Simulation summary

crystal  space group  theory  remark  result
Ba3GeO5  I4/mcm  r2SCAN  -  unit cell volume 623.2 Å³; number of formula units Z 4; volume per atom 17.31 Å³
BaSr<sub>3</sub>Si<sub>8</sub>  No. 155  r2SCAN+rVV10  -  unit cell volume (hexagonal axes) 851.2 Å³; number of formula units Z 3
MgZnO<sub>2</sub>  No. 115  MACE-MPA-0 (machine-learned potential)  -  unit cell volume (4 atoms) 49.03 Å³
ZnPb4Se5  I-4m2  GFN1-xTB (tight binding)  doubtful: it relaxed to a cell whose proportions differ from the given one's by over 8%  unit cell volume (Z = 2) 686.8 Å³
In<sub>6</sub>AlGaTe<sub>7</sub>S  No. 8  PBEsol  -  unit cell volume 949.4 Å³; number of formula units Z 2; volume per atom 29.67 Å³
Li3Te2  P4mm  SevenNet-0 (machine-learned potential)  -  unit cell volume 117.3 Å³; number of formula units Z 1
LaCa  No. 123  PBE  -  unit cell volume (2 atoms) 78.55 Å³
Cd5ZnSeS3Te2  Cm  HSE06  -  unit cell volume 675.0 Å³; number of atoms in the cell 24; volume per atom 28.13 Å³
ordered ReS₀.₅Se₀.₅Te  R3m  r2SCAN+D3(BJ)  -  unit cell volume (hexagonal axes, 18 atoms) 385.7 Å³
GdZr<sub>7</sub>O<sub>15</sub>F  No. 1  r2SCAN  -  unit cell volume 291.6 Å³; number of atoms in the cell 24; volume per atom 12.15 Å³
Sr2HfRuO6  I4/m  PBEsol  -  unit cell volume (Z = 2) 253.5 Å³
Ti<sub>3</sub>Pd<sub>2</sub>PtIn<sub>3</sub>  No. 189  r2SCAN+rVV10  -  unit cell volume (9 atoms) 156.3 Å³